1. a-B–O–Ba–Al (26.8 at.% B, 57.9 at.% O, 10.5 at.% Ba and 4.7 at.% Al): r2SCAN+rVV10 (remark: a learned potential made the glass) mean Born charge (Al) 2.72 e, mean Born charge (B) 2.12 e, mean Born charge (Ba) 2.63 e, mean Born charge (O) -1.69 e
2. a-Hf24Al7.9Ta2.4O65.8: r2SCAN+rVV10 (remark: a learned potential made the glass) mean Born charge (Al) 3.01 e, mean Born charge (Hf) 4.95 e, mean Born charge (O) -2.38 e, mean Born charge (Ta) 5.62 e
3. a-Ta17.8Lu11.5Al3.6O67.1: r2SCAN+rVV10 (remark: a learned potential made the glass) mean Born charge (Al) 3.08 e, mean Born charge (Lu) 3.91 e, mean Born charge (O) -2.35 e, mean Born charge (Ta) 5.70 e
4. a-SbSe9: r2SCAN+rVV10 (remark: a learned potential made the glass) mean Born charge (Sb) 2.68 e, mean Born charge (Se) -0.30 e
5. a-Si–Al–O–N (27.4 at.% Si, 12.9 at.% Al, 30.4 at.% O and 29.2 at.% N): r2SCAN+rVV10 (remark: a learned potential made the glass) mean Born charge (Al) 2.83 e, mean Born charge (N) -2.24 e, mean Born charge (O) -1.93 e, mean Born charge (Si) 3.19 e
6. a-In33.7Zn7.9O58.4: r2SCAN+rVV10 (remark: a learned potential made the glass) mean Born charge (In) 3.25 e, mean Born charge (O) -2.16 e, mean Born charge (Zn) 2.14 e
7. a-Hf24Si9.3O66.7: r2SCAN+rVV10 (remark: a learned potential made the glass) mean Born charge (Hf) 4.84 e, mean Born charge (O) -2.24 e, mean Born charge (Si) 3.56 e
8. a-Al30.1Mg12.3O57.5: r2SCAN+rVV10 (remark: a learned potential made the glass) mean Born charge (Al) 2.68 e, mean Born charge (Mg) 2.02 e, mean Born charge (O) -1.83 e